crystal, symmetry, method, R(450 nm) [%], R(550 nm) [%], R(633 nm) [%], R(650 nm) [%]
tetragonal LaCoPdAs2, P4/nmm, DFT-r2SCAN, 41, 40, 41, 42
tetragonal HfRh4Zn2In, P4/mmm, DFT-r2SCAN, 51, 50, 52, 52
tetragonal CaRu2Sn2B, P4/mmm, DFT-r2SCAN, 41, 39, 43, 43
LaZn5, Cmmm, DFT-r2SCAN, 67, 71, 72, 72
Rh2HfGa, Fm-3m, DFT-r2SCAN, 40, 44, 46, 46
tetragonal Ni3P (trinickel phosphide), I-4, DFT-r2SCAN, 47, 54, 54, 55
Pd5Pt5Cu2, C2/m, DFT-r2SCAN, 67, 72, 75, 75
Ag3ThI2Br6, C2/m, r²SCAN+rVV10, 14, 12, 11, 11
Mg2AgAl, Cmcm, DFT-r2SCAN, 79, 78, 77, 76
Hf2Se3, C2/m, DFT-r2SCAN, 23, 23, 36, 39
tetragonal Ti2RhPd, I4/mmm, DFT-r2SCAN, 48, 48, 55, 57
tetragonal YSc2Ga4, I4/mmm, DFT-r2SCAN, 48, 51, 44, 47
Sr2NiSbN, P4/mmm, DFT-r2SCAN, 34, 45, 46, 47
Heusler TmAu2In, -, DFT-r2SCAN, 58, 79, 82, 83
orthorhombic Mg3InSn2, Cmmm, DFT-r2SCAN, 74, 81, 73, 69
orthorhombic ScCuSi, Pnma, DFT-r2SCAN, 45, 50, 51, 52
monoclinic La6Ge2BiSe3, C2/m, r²SCAN+rVV10, 34, 31, 31, 31
cubic Y4Ga6Al7, Im-3m, DFT-r2SCAN, 68, 69, 72, 72